DFT results

Within DFT (r2SCAN), Na3B6O10Br [Pnma] is found to have a mean Bader charge (Na) of 0.90 e, a mean Bader charge (B) of 2.44 e, a mean Bader charge (O) of -1.65 e and a mean Bader charge (Br) of -0.84 e.

triclinic Na<sub>2</sub>O<sub>2</sub>Ra<sub>2</sub>S<sub>4</sub>U [P-1, #2] was studied in DFT (r2SCAN), where its mean Bader charge (Na) equals 0.87 e, its mean Bader charge (Ra) equals 1.57 e, its mean Bader charge (U) equals 2.58 e, its mean Bader charge (O) equals -1.14 e and its mean Bader charge (S) equals -1.30 e.

tetragonal AgCa<sub>2</sub>Ge<sub>4</sub>Pd<sub>3</sub> [P-4m2, #115] was studied in DFT (r2SCAN), where its mean Bader charge (Ca) equals 1.44 e, its mean Bader charge (Pd) equals -0.78 e, its mean Bader charge (Ag) equals -0.32 e and its mean Bader charge (Ge) equals -0.06 e.

SrY4Mg5 [P4/mmm] was studied in DFT (r2SCAN), where its mean Bader charge (Sr) equals 1.12 e, its mean Bader charge (Y) equals 0.98 e and its mean Bader charge (Mg) equals -1.00 e.

trigonal CaCl<sub>6</sub>CrK [P-31c, #163] was studied in r²SCAN+U+rVV10, where its mean Bader charge (K) equals 0.87 e, its mean Bader charge (Ca) equals 1.60 e, its mean Bader charge (Cr) equals 1.68 e and its mean Bader charge (Cl) equals -0.69 e.

K3Ag [Fm-3m] was studied in DFT (r2SCAN), where its mean Bader charge (K) equals 0.57 e and its mean Bader charge (Ag) equals -1.71 e.

CsBaHg4 [P6/mmm] was studied in DFT (r2SCAN), where its mean Bader charge (Cs) equals 0.70 e, its mean Bader charge (Ba) equals 1.30 e and its mean Bader charge (Hg) equals -0.50 e.

monoclinic Br<sub>5</sub>CuKMn [C2/c, #15] was studied in r²SCAN+U+rVV10, where its mean Bader charge (K) equals 0.86 e, its mean Bader charge (Cu) equals 0.79 e, its mean Bader charge (Mn) equals 1.37 e and its mean Bader charge (Br) equals -0.60 e.